Simulation summary

L12 Cu<sub>3</sub>Ag by r2SCAN meta-GGA => first-neighbor distance r(Cu–Ag) 2.64 Å, nearest-neighbour spacing d(Cu–Cu) 2.64 Å
O7 Tc2 Y2 (space group Fd-3m, #227) by r2SCAN meta-GGA => first-neighbor distance r(Tc–O) 2.01 Å, first-neighbor distance r(Y–O) 2.21 Å
ordered Mg<sub>0.5</sub>Hg<sub>0.5</sub>Te (space group P-4m2, #115) by r2SCAN+rVV10 => first-neighbor distance r(Mg–Te) 2.78 Å, first-neighbor distance r(Hg–Te) 2.83 Å
O5 V2 (space group Cmcm, #63) by r2SCAN+rVV10 => first-neighbor distance r(V–O) 1.57 Å
YMgGa (space group P-62m) by r2SCAN meta-GGA => first-neighbor distance r(Mg–Ga) 2.81 Å, first-neighbor distance r(Y–Ga) 3.10 Å
Co1 Ir1 Ni2 Sc4 (space group R-3m, #166) by r2SCAN meta-GGA => first-neighbor distance r(Sc–Co) 2.73 Å, first-neighbor distance r(Sc–Ni) 2.74 Å, first-neighbor distance r(Sc–Ir) 2.76 Å
Rb2 Sn1 Te5 (space group I4/mcm, #140) by r2SCAN+rVV10 => first-neighbor distance r(Sn–Te) 2.79 Å, nearest-neighbour spacing d(Te–Te) 3.04 Å, first-neighbor distance r(Rb–Te) 3.65 Å
Ba1 Se3 V1 (space group P2<sub>1</sub>/m, #11) by r2SCAN+rVV10 => first-neighbor distance r(V–Se) 2.26 Å, first-neighbor distance r(Ba–Se) 3.30 Å
F8 K2 Pb3 (space group C2/m, #12) by r2SCAN meta-GGA => first-neighbor distance r(Pb–F) 2.40 Å, first-neighbor distance r(K–F) 2.64 Å
Cs<sub>2</sub>HAsO<sub>4</sub>·2H<sub>2</sub>O (space group P2<sub>1</sub>/c, #14) by r2SCAN meta-GGA => first-neighbor distance r(H–O) 0.98 Å, first-neighbor distance r(As–O) 1.68 Å, first-neighbor distance r(Cs–O) 2.98 Å
Na2Ag2PuSe4 (space group C2/m) by r2SCAN meta-GGA => first-neighbor distance r(Ag–Se) 2.61 Å, first-neighbor distance r(Pu–Se) 2.87 Å, first-neighbor distance r(Na–Se) 3.01 Å
Bi1 F10 Nb1 (space group P-1, #2) by r2SCAN+rVV10 => first-neighbor distance r(Nb–F) 1.81 Å, first-neighbor distance r(Bi–F) 1.96 Å